Computed values

## orthorhombic Ba$_{2}$F$_{2}$O (Ibam, #72)
r²SCAN results
mean Bader charge on barium atoms: 1.59 e
mean Bader charge on oxygen atoms: -1.43 e
mean Bader charge on fluorine atoms: -0.87 e

## triclinic Ag$_{6}$Ga$_{2}$Zn$_{3}$ (P$\bar{1}$, #2)
r²SCAN results
mean Bader charge on silver atoms: -0.15 e
mean Bader charge on zinc atoms: 0.23 e
mean Bader charge on gallium atoms: 0.11 e

## HgVBr3 (P-1)
r2SCAN+U+rVV10 results
mean Bader charge on mercury atoms: 0.05 e
mean Bader charge on vanadium atoms: 1.60 e
mean Bader charge on bromine atoms: -0.55 e

## tetragonal AsFeNa (P4/nmm, #129)
r²SCAN results
mean Bader charge on sodium atoms: 0.82 e
mean Bader charge on iron atoms: 0.50 e
mean Bader charge on arsenic atoms: -1.32 e